DFT results

Compound	Symmetry	Case	experimental value	Theory	Remark	Result
NaN3	R-3m	at 7.5 GPa	-	PBEsol	-	lowest ω_opt(Γ) (< 0 if imaginary) 151.9 cm^-1
yttrium scandium nitride YSc₂N₃	Immm	-	-	PBEsol	-	compression modulus 194 GPa
In2SeS	P21/m	sheet, 2 layers	-	PBE+D3(BJ)	-	cleavage energy E_cl 0.52 J m-2
VMnNi2Sb2	I-42d	-	-	r²SCAN	-	calculated density 7.63 g/cm^3; ΔE vs. competing phases -2 meV atom⁻¹; E_coh 4.04 eV/atom; total DOS at the Fermi energy 0.63 per eV per atom
Li₂Cd₂Al intermetallic	R3̄m	-	-	r2SCAN, from the optical spectrum	-	intraband plasma frequency 6.21 eV
calcium chromium nitride CaCrN₂	I4̄2d	-	-	r²SCAN	-	max. atomic moment 1.67 Bohr magnetons; J_s 0.45 T; energy gain of the FM state over the most stable alternative spin configuration 50 meV per magnetic atom
Sb₄S₅I₂	C2	-	-	r2SCAN+rVV10	-	total magnetic moment per atom 0.00 μ_B/atom
titanium tungsten sulfide TiWS	P4/nmm	-	-	r²SCAN	-	calculated electronic band gap 0.00 eV
Ca₇Mg₅Te₄O₂₄	P2	-	-	r²SCAN	-	formation energy from the elements -2.50 eV/atom
Li3Ni3MnO8	C2/m	-	-	r²SCAN	-	calculated density 4.71 g/cm^3; ΔE vs. competing phases 32 meV atom⁻¹; E_coh 4.63 eV/atom; total DOS at the Fermi energy 0.25 per eV per atom
cesium rhodium phosphide CsRh₂P₂	I4/mmm	-	-	r2SCAN+rVV10	-	calculated electronic band gap 0.00 eV
SnS, doped with 10^18.32 cm⁻³ Li, grown at 350 °C with anion share 1 and 10^−2 bar of hydrogen, annealed at 250 °C	-	-	-	r2SCAN	hydrogen from H2 or its compound with the anion, whichever gives it the lower chemical potential; in holes, at the solubility limit	log10 of the maximum achievable doping in cm⁻³ 20.27
lead hafnium oxide (PbHfO₃)	R3c	compare: mixture	-	PBEsol against the same mixture	-	PBEsol energy relative to the mixture of competing phases 13 meV atom⁻¹
matlockite-type bismuth(III) oxybromide	-	-	-	r2SCAN+D4	without LO-TO splitting	highest phonon wavenumber at q = 0 (without LO–TO splitting) 474 cm^-1
TlNO2	P3121	-	-	r2SCAN+rVV10	-	total magnetic moment per atom 0.00 μ_B/atom
lanthanum orthotantalate (LaTaO₄)	I4₁/amd	-	-	r²SCAN	-	calculated density 6.42 g/cm^3; ΔE vs. competing phases 103 meV atom⁻¹; E_coh 7.27 eV/atom
Li2NbBiO6	R-3	+3% uniaxial strain along [0001]	-	PBEsol	-	lattice parameter a 5.163 angstrom; cell length c 14.74 angstrom; calculated density 6.027 g/cm^3; average distance from each atom to its closest neighbor 1.981 angstrom; min. Li–1NN distance 1.963 angstrom; distance from lithium to the furthest atom in its first coordination sphere 1.963 angstrom
niobium dicarbide (NbC₂)	P6/mmm	keeping the NbB₂ lattice	-	r²SCAN	-	in-plane ρλ product 4.285 10⁻¹⁶ Ω m²; ρ_0 × λ (∥ c) 4.513 10⁻¹⁶ Ω m²
calcium yttrium antimonide Ca₃YSb₃	R3c	-	-	r2SCAN+rVV10	-	calculated density 4.63 g/cm^3; ΔE vs. competing phases -29 meV atom⁻¹; E_coh 4.07 eV/atom
calcium magnesium sulfide Ca₃MgS₄	Pm3̄m	-	-	PBEsol	-	average volume per atom 21.3 Å³ per atom
zinc monosulfide (ZnS)	F4̄3m	keeping the ZnSe lattice	unstrained ZnS (zincblende, F-43m): electron mass = 0.3 m_e (298 K)	PBEsol	-	electron effective mass 0.14 m₀
WGeC₂	P3m1	keeping the WSiC₂ lattice	-	LDA	-	calculated electronic band gap 0.00 eV
niobium(IV) iodide (NbI₄)	P2₁/c	-	NbI4 (Cmc21): formation enthalpy = -260 kJ/mol	r2SCAN+rVV10	-	formation energy from the elements -0.55 eV/atom
PbHgSeCl₂	Cmcm	-	-	r²SCAN	without LO-TO splitting	highest phonon wavenumber at q = 0 (without LO–TO splitting) 250 cm^-1